- TaV2B6 in R-3m: rev-vdW-DF2 theoretical bandgap energy 0.00 eV
- YAlO3 in R-3c, +0.5% uniaxial strain along [0001]: DFT-PBEsol static dielectric constant κ 88.2 [measured: unstrained YAlO3 (Pnma): static permittivity 16 (298 K)]
- cubic CaTiO3 in Pm-3m: DFT-HSE06 theoretical bandgap energy 3.43 eV [measured: CaTiO3 (Pnma): band gap 3.6 eV (approximate)]
- tetragonal BaO in I41md, #109: r2SCANh net spin moment 0.00 μB/atom
- cubic OsSc in Pm-3m, #221: DFT-r2SCAN spin polarization of the current (negative for minority spin) 0.0 %, lowest plasma frequency ωp along any direction 8.10 eV, maximum directional plasma frequency ωp,max 8.10 eV, ρ × λ 5.4 10⁻¹⁶ Ω m², ρλ figure of merit along the optimum axis 5.4 10⁻¹⁶ Ω m², resistivity × electron MFP, worst axis 5.4 10⁻¹⁶ Ω m²
- tetragonal MnRuSb in P4/nmm, #129: DFT-r2SCAN E_form -0.24 eV/atom
- hexagonal LuS2Sc in P63/mmc, #194: anisotropic Eliashberg theory in PBEsol Tc (aniso. Eliashberg) 0.0 K
- rhombohedral CN4Ti5 in R-3m, #166, -1% biaxial strain in the (0001) plane: PET-OMAD-S (machine-learned potential) mean atomic volume 9.3 Å³/atom
- TaMo2B6 in P6/mmm, neutral B vacancy (site 2 of 2), 36-atom cell, from the pure elements: MACE-MPA-0 (machine-learned potential) E_f -0.19 eV
- tetragonal Mo2Ta in I4/mmm, #139: MACE-MPA-0 (machine-learned potential) mean atomic volume 16.4 Å³/atom
- hexagonal AsBa3K3P2 in P-62m, #189: r2SCAN+rVV10 mean atomic volume 33.0 Å³/atom
- monoclinic HfPtS4 in P2/m, #10, two-dimensional structure, 2 layers: MACE-MPA-0+D3(BJ) (machine-learned potential) cleavage energy 0.55 J/m²